DFT results

At the r²SCAN level, Cr$_5$Rh (P4/mmm, tetragonal) (remark: doubtful) shows an average DOS within approximately ±0.2 eV of the Fermi level of 0.690 states/eV per atom, a spin polarization near E$_F$ of 82.35 %, a Voigt–Reuss–Hill shear modulus of 100.7 GPa, a Hill Young's modulus E$_H$ of 239.2 GPa, a C11 of 254.3 GPa and a C12 of 41.62 GPa.
At the r²SCAN+rVV10 level, AsCaMgPSr (Cmc2$_1$, orthorhombic) (at 300 K) shows a frequency at which the normalised accumulated lattice thermal conductivity reaches 50% of 51 cm⁻¹ and a frequency at which the normalised accumulated lattice thermal conductivity reaches 90% of 136 cm⁻¹.
According to PET-OMat-S (machine-learned potential), Hg$_4$MgSTe$_4$ (I$\bar{4}$m2, tetragonal) has a volume of 34 A^3/atom.
According to r²SCAN, Cu$_4$LaNi (P$\bar{6}$m2, hexagonal) has a volume of 15 A^3/atom.
According to r²SCAN+rVV10, C$_2$CuN$_3$ (Cmcm, orthorhombic) has a ΔE$_f$ of 0.3 eV atom⁻¹.
According to r²SCAN, amorphous SiO$_2$/largely crystalline HfO$_2$ with a mixed oxide layer of 75% Th and 25% Mo (remark: a learned potential made the glass) has a threshold voltage shift of -0.302 V, a Δt (thickness added to the stack) of 3.483 Å and an energy per cation with respect to the bulk crystalline oxide of 0.410 eV.
According to r²SCAN + SOC, BeGeLi$_2$Se$_4$ (I$\bar{4}$, tetragonal) has an energy separation between the VBM and the split-off band of 0.40 eV, a spin splitting of the valence band of 6 meV, a valence-band spin-splitting coefficient α of 0.19 eV Å and a spin-orbit-induced spin splitting in the conduction band of 0.00 meV.
At the r²SCAN with the gap of HSE06, with independent particles level, Bi$_2$O$_2$Sr$_2$Te$_3$ (C2/m, monoclinic) shows a film k at 248 nm of 1.75 and an index of refraction of the film at 248 nm of 1.32.
At the r²SCAN level, Ba$_3$IrLiO$_9$Ru (P6$_3$mc, hexagonal) shows an E$_{hull}$ of 0.0 meV per atom, an E$_{coh}$ per atom of 5.21 eV atom⁻¹, a volumetric mass density of 6.87 g cm⁻³ and a SOC-corrected formation energy of -2.106 eV atom⁻¹.
At the LDA level, Cd$_2$Cs$_2$SnTe$_4$ (C2/m, monoclinic) shows a volume of 36 A^3/atom.
At the r²SCAN level, Ag$_5$Sn (C2, monoclinic) shows a calculated bandgap of 0.0 eV.
At the r²SCAN+rVV10 shifted to the HSE06 gap level, C$_{10}$H$_{14}$B$_2$Cl$_4$N$_2$O$_4$Pd (P$\bar{1}$, triclinic) shows a refractive index for 589 nm light polarised at an angle of 23° to the b-axis of 1.64, a principal refractive index at 589 nm (axis inclined 36° to c) of 1.90 and a real part of the refractive index at 589 nm with the electric field 28° off the a axis of 1.92.
According to r²SCAN+rVV10, CdMg$_2$Te$_3$ (I$\bar{4}$m2, tetragonal) has a calculated direct band gap of 2.31 eV.
According to r²SCAN+U, Br$_8$Pb$_2$PuTl (P2/m, monoclinic) has a volume of 38 A^3/atom.
According to r²SCAN, Ba$_2$Cu$_2$CmNbO$_8$ (P4/mmm, tetragonal) has a net magnetisation of 0.00 μB per formula unit.
At the r²SCAN level, a (10$\bar{1}$)-oriented H$_4$Na$_2$O$_4$Zn surface (P2$_1$/c, monoclinic) (NaO-terminated, with H beneath, from the bulk band edges) shows a surface EA of 1.6 eV.
At the r²SCAN level, Cu$_3$La$_3$Sb$_4$ (I$\bar{4}$3d, cubic) shows an E$_{hull}$ of 0.0 meV per atom, an E$_{coh}$ per atom of 4.32 eV atom⁻¹, a volumetric mass density of 7.52 g cm⁻³ and a SOC-corrected formation energy of -0.953 eV atom⁻¹.
At the r²SCAN+rVV10 level, C$_8$H$_8$OS$_2$ (P$\bar{1}$, triclinic) shows a m$_e$* of 12.00 m0.
According to r²SCAN+rVV10, C$_4$H$_{10}$CaN$_2$O$_5$ (P$\bar{1}$, triclinic) has a Pugh ratio (K/G) of 2.09, a v$_l$ of 4.83 km s⁻¹, a shear wave velocity of 2.61 km s⁻¹, an average sound velocity of 2.91 km s⁻¹, a Debye temperature of 428 K and a theoretical minimum κ$_L$ of 1.4 W m-1 K-1.
At the r²SCAN level, CuZnF5 (C2/c) shows a ΔE$_f$ of -2.0 eV atom⁻¹.
At the r²SCAN level, G-phase Ta6Fe16Si7 (Fm-3m) shows an orbital-resolved DOS at E$_F$ for Ta 5d (eV⁻¹ per Ta atom) of 0.52, an orbital-resolved DOS at E$_F$ for Fe 3d (eV⁻¹ per Fe atom) of 0.65 and an orbital-resolved DOS at E$_F$ for Si 3p (eV⁻¹ per Si atom) of 0.13.
At the r²SCAN level, Al$_2$MgRh$_3$ (P$\bar{3}$m1, trigonal) shows a plasma frequency ω$_p$ of 5.06 eV, a Fermi-surface rms average of v$_F$ of 8.14 ×10⁵ m/s, a ρ$_{0λ}$ product of 16.4 ×10⁻¹⁶ Ω m², a ħω_p,min of 4.49 eV, a plasma frequency along the direction where it is highest of 5.33 eV and a ρλ product along the best axis of 15.2 ×10⁻¹⁶ Ω m².
According to r²SCAN+U+rVV10 shifted to the HSE06 gap, TlMnVBr6 (C2) has a static refractive index n(0) of 2.04, a high-frequency dielectric constant ε$_∞$ of 4.17, a n(589 nm) of 2.15, a zero-frequency electronic birefringence Δn(0) of 0.064, a refractive-index anisotropy at 589 nm of 0.185 and an optical absorption edge at 1 μm⁻¹ (direct transitions only) of 1.87 eV.
According to PBEsol, Al$_3$Au$_2$HfPtZr$_2$ (Amm2, orthorhombic) has a bulk elastic modulus of 155 GPa.
According to HSE06, SrWF6 (P-1) has a maximum magnitude of the atomic-sphere moment μ(W) of 0.92 μ_B.
According to r²SCAN+U, cubic double perovskite MoNiO$_6$Sr$_2$ has a nearest-neighbour bond length d(Mo–O) of 1.91 Å, a nearest-neighbour bond length d(Ni–O) of 2.03 Å and a nearest-neighbour bond length d(Sr–O) of 2.79 Å.
According to r²SCAN, a (10$\bar{3}$)-oriented C$_2$KN$_5$O$_2$ surface (P2$_1$/c, monoclinic) has a surface energy γ of 0.1 J m-2.
According to r²SCAN, Co$_2$Sc$_2$Si (C2/c, monoclinic) has a volume of 15 A^3/atom.
According to r²SCAN, Co$_4$GeMn$_3$ (I4/mmm, tetragonal) (remark: metallic, and in good metals electrons carry most of the heat) has a Pugh ratio (K/G) of 1.78, a v$_l$ of 6.50 km s⁻¹, a shear wave velocity of 3.69 km s⁻¹, an average sound velocity of 4.10 km s⁻¹, a Debye temperature of 541 K and a theoretical minimum κ$_L$ of 1.5 W m-1 K-1.
At the r²SCAN level, Ho2Te4O11 (C2/c) (at 300 K) shows an intragrain lattice thermal conductivity along a for a grain size of 100 nm of 2.4 W m-1 K-1, an intragranular κ$_{lat}$ along the b axis (grain size 100 nm) of 1.9 W m-1 K-1 and a phonon thermal conductivity in the c direction inside one 100 nm grain of 1.6 W m-1 K-1.
According to r²SCAN, LiInTe2 (Pna21) has a shear modulus G of 11 GPa and a Young's modulus (Y) of 30 GPa.
According to rev-vdW-DF2, S$_5$Ta$_2$ (C2/m, monoclinic) has a volumetric mass density of 5.85 g cm⁻³ and an E$_{hull}$ (compound itself excluded from the hull) of 52 meV per atom.